La2Ni2AsP (space group #187) by r²SCAN -> band centre from the Fermi level (filled shells, As 4s) -11.28 eV, electrons per atom (filled shells, As 4p) 3.8, band centre from the Fermi level (filled shells, As 4p) -3.42 eV, electrons per atom (filled shells, P 3p) 3.9, band centre from the Fermi level (filled shells, P 3p) -3.49 eV
AgBiSn2Se4 (space group #10) by r2SCAN+rVV10 -> band centre from the Fermi level (filled shells, Sn 5s) -6.17 eV, electrons per atom (filled shells, Sn 5p) 1.7, electrons per atom (filled shells, Se 4p) 4.6, band centre from the Fermi level (filled shells, Se 4p) -3.37 eV
CuZrTiS4 (space group #74) by r²SCAN -> band centre from the Fermi level (filled shells, S 3p) -4.18 eV
TiGeTe (space group #129) by r2SCAN+rVV10 -> band centre from the Fermi level (filled shells, Te 5s) -11.55 eV, electrons per atom (filled shells, Te 5p) 4.4, band centre from the Fermi level (filled shells, Te 5p) -3.17 eV
NaPdPu2S4 (space group #63) by r²SCAN -> band centre from the Fermi level (filled shells, S 3p) -3.33 eV
LiCe2NiS5 (space group #36) by r²SCAN -> band centre from the Fermi level (filled shells, S 3p) -2.82 eV
AgPb2MnCl8 (space group #10) by r2SCAN+U+rVV10 -> band centre from the Fermi level (filled shells, Mn 3d) -3.23 eV, electrons per atom (filled shells, Cl 3p) 5.5, band centre from the Fermi level (filled shells, Cl 3p) -2.40 eV